First-principles data

With r2SCAN, we obtain for NiFeYP2 (I-4m2) a reflectance at 450 nm of 44 %, a reflectance at 550 nm of 46 %, a reflectance at 633 nm of 47 % and a reflectance at 650 nm of 49 %.